Computed values

Q: What does r²SCAN give for rhombohedral AlTlPAs (R3m, #160)?
A: The minimum optical phonon frequency ω$_{min}$ at the Γ point (imaginary modes negative) is 31.93 cm-1.

Task: estimate the r²SCAN result for rhombohedral Zn$_{2}$PdBa (R$\bar{3}$m, #166) (+2.4% biaxial strain in the (0001) plane).
Answer: minimum optical phonon frequency ω$_{min}$ at the Γ point (imaginary modes negative) 48.55 cm-1

Q: What does PET-OMAD-S (machine-learned potential) give for Y2IrSi2 (P4/mbm)?
A: The minimum optical phonon frequency ω$_{min}$ at the Γ point (imaginary modes negative) is 51.20 cm-1.

Task: estimate the SevenNet-l3i5 (machine-learned potential) result for tetragonal SnNi$_{8}$ (I4/mmm, #139).
Answer: minimum optical phonon frequency ω$_{min}$ at the Γ point (imaginary modes negative) 115.3 cm-1

Q: What does MACE-MPA-0+D3(BJ) (machine-learned potential) give for rhombohedral CdSbSe$_{3}$ (R$\bar{3}$, #148)?
A: The minimum optical phonon frequency ω$_{min}$ at the Γ point (imaginary modes negative) is 34.55 cm-1.

Task: estimate the r²SCAN+rVV10 result for tetragonal ReNCl$_{4}$ (I4, #79) (at 2 GPa).
Answer: minimum optical phonon frequency ω$_{min}$ at the Γ point (imaginary modes negative) 125.2 cm-1

Task: estimate the PBEsol result for orthorhombic AuY$_{2}$Ge (Amm2, #38) (on the lattice of Y2PdGe).
Answer: minimum optical phonon frequency ω$_{min}$ at the Γ point (imaginary modes negative) 86.83 cm-1

Task: estimate the r²SCAN result for hexagonal Au$_{2}$Ni$_{3}$Y (P6/mmm, #191) (on the lattice of YNi3Cu2).
Answer: minimum optical phonon frequency ω$_{min}$ at the Γ point (imaginary modes negative) 11.91 cm-1

Q: What does PBEsol give for orthorhombic Ti$_{2}$N (Pnnm, #58) (on the lattice of Hf2N)?
A: The minimum optical phonon frequency ω$_{min}$ at the Γ point (imaginary modes negative) is 96.63 cm-1.

Q: What does PBEsol give for monoclinic Al$_{2}$BaO$_{4}$ (C2, #5) (-3.6% uniaxial strain along [001])?
A: The minimum optical phonon frequency ω$_{min}$ at the Γ point (imaginary modes negative) is 68.52 cm-1, the orientationally averaged electronic relative permittivity ε$_{r}$,∞ is 3.086 and the direction-averaged n(0) is 1.757.
In the lab, unstrained Al2BaO4 (P63) shows a refractive index of 1.683 (at 589 nm).

Task: estimate the PBEsol result for monoclinic Ni$_{5}$V (C2/m, #12) (+1.5% uniaxial strain along [001], other dimensions held).
Answer: minimum optical phonon frequency ω$_{min}$ at the Γ point (imaginary modes negative) 179.6 cm-1

Q: What does r²SCAN give for orthorhombic AlIn$_{3}$P$_{2}$Sb$_{2}$ (Pmm2, #25)?
A: The minimum optical phonon frequency ω$_{min}$ at the Γ point (imaginary modes negative) is 37.14 cm-1.

Task: estimate the r²SCAN result for Ni3ZnC (Pm-3m) (+0.8% biaxial strain in the (001) plane).
Answer: minimum optical phonon frequency ω$_{min}$ at the Γ point (imaginary modes negative) 144.6 cm-1

Q: What does PET-MAD-S 1.6 (machine-learned potential) give for orthorhombic Ru$_{2}$LaGe (Cmcm, #63)?
A: The minimum optical phonon frequency ω$_{min}$ at the Γ point (imaginary modes negative) is 61.57 cm-1.

Task: estimate the PBEsol result for Al4PBiSb2 (P-4m2).
Answer: minimum optical phonon frequency ω$_{min}$ at the Γ point (imaginary modes negative) 40.22 cm-1

Task: estimate the PBEsol result for orthorhombic Os$_{6}$Mo$_{2}$CrSi$_{3}$ (Immm, #71).
Answer: minimum optical phonon frequency ω$_{min}$ at the Γ point (imaginary modes negative) -73.01 cm-1

Task: estimate the r²SCAN result for tetragonal CdAs$_{2}$ (I4$_{1}$22, #98) (-2.4% uniaxial strain along [110]).
Answer: minimum optical phonon frequency ω$_{min}$ at the Γ point (imaginary modes negative) 50.91 cm-1, lattice thermal conductivity at 300 K, averaged over x, y and z 3.691 W/mK, κ$_{ph}$(300 K) perpendicular to the c axis 2.831 W/mK, c-axis lattice thermal conductivity at 300 K 5.412 W/mK and average κ$_{L}$ at 300 K (isotopically pure) 3.718 W/mK

Q: What does r²SCAN give for tetragonal AlW (P4/mmm, #123)?
A: The minimum optical phonon frequency ω$_{min}$ at the Γ point (imaginary modes negative) is 198.7 cm-1.

Q: What does r²SCAN give for hexagonal CoIrNb (P6$_{3}$/mmc, #194) (+3.6% uniaxial strain along [11-20], other dimensions held)?
A: The minimum optical phonon frequency ω$_{min}$ at the Γ point (imaginary modes negative) is 80.94 cm-1.

Q: What does PET-OMat-S (machine-learned potential) give for hexagonal CrP$_{2}$ (P6$_{3}$/mmc, #194)?
A: The minimum optical phonon frequency ω$_{min}$ at the Γ point (imaginary modes negative) is 119.1 cm-1.

Task: estimate the PBEsol result for orthorhombic ordered Mg$_{0.5}$Cd$_{0.5}$Te (Pmn2$_{1}$, #31).
Answer: minimum optical phonon frequency ω$_{min}$ at the Γ point (imaginary modes negative) 29.51 cm-1, lattice thermal conductivity at 300 K, averaged over x, y and z 3.735 W/mK and average κ$_{L}$ at 300 K (isotopically pure) 3.792 W/mK

Task: estimate the PBEsol result for half-Heusler SnAuMg.
Answer: minimum optical phonon frequency ω$_{min}$ at the Γ point (imaginary modes negative) 133.6 cm-1

Task: estimate the Stillinger-Weber (force field) result for HgZn3STe3 (P3m1) (+1.6% biaxial strain in the (10-10) plane).
Answer: minimum optical phonon frequency ω$_{min}$ at the Γ point (imaginary modes negative) 36.05 cm-1

Task: estimate the PBEsol result for rhombohedral Zn$_{3}$Cd$_{2}$S$_{4}$Se (R3m, #160).
Answer: minimum optical phonon frequency ω$_{min}$ at the Γ point (imaginary modes negative) 32.55 cm-1

Task: estimate the LDA result for tetragonal AgBaSeF (P4/nmm, #129).
Answer: minimum optical phonon frequency ω$_{min}$ at the Γ point (imaginary modes negative) 56.85 cm-1

Task: estimate the r²SCAN result for Pb2SeTe (P4/nmm) (+1.6% biaxial strain in the (001) plane).
Answer: minimum optical phonon frequency ω$_{min}$ at the Γ point (imaginary modes negative) -57.69 cm-1

Q: What does SevenNet-l3i5 (machine-learned potential) give for monoclinic Mg$_{2}$Cd$_{4}$Se$_{3}$STe$_{2}$ (C2, #5)?
A: The minimum optical phonon frequency ω$_{min}$ at the Γ point (imaginary modes negative) is 34.45 cm-1.

Task: estimate the rVV10 result for monoclinic C$_{6}$Cl$_{4}$O$_{2}$ (P2$_{1}$/c, #14) (at 4.5 GPa).
Answer: minimum optical phonon frequency ω$_{min}$ at the Γ point (imaginary modes negative) 37.21 cm-1

Q: What does r²SCAN give for tetragonal TlLi$_{2}$I$_{3}$ (P$\bar{4}$m2, #115) (at 1 GPa)?
A: The minimum optical phonon frequency ω$_{min}$ at the Γ point (imaginary modes negative) is 24.37 cm-1, the orientationally averaged electronic relative permittivity ε$_{r}$,∞ is 4.088, the direction-averaged n(0) is 2.022 and the birefringence Δn (n$_{e}$ − n$_{o}$) is -0.073.

Q: What does HISS+SOC give for Pt3Al (Pm-3m) (-0.8% biaxial strain in the (110) plane)?
A: The minimum optical phonon frequency ω$_{min}$ at the Γ point (imaginary modes negative) is 115.5 cm-1.

Task: estimate the PBEsol result for tetragonal CuPtHf$_{4}$ (P4/mmm, #123).
Answer: minimum optical phonon frequency ω$_{min}$ at the Γ point (imaginary modes negative) 61.04 cm-1, ρ$_{ab}$ (phonon-limited, 300 K) 30.95 uOhm cm, ρ$_{ph}$(300 K) along c 61.45 uOhm cm, e-ph coupling constant 0.477 and electron MFP at 300 K 6.207 nm

Task: estimate the optPBE-vdW result for monoclinic GaInSe$_{2}$Te (Cm, #8) (-1.5% biaxial strain in the (001) plane).
Answer: minimum optical phonon frequency ω$_{min}$ at the Γ point (imaginary modes negative) 10.09 cm-1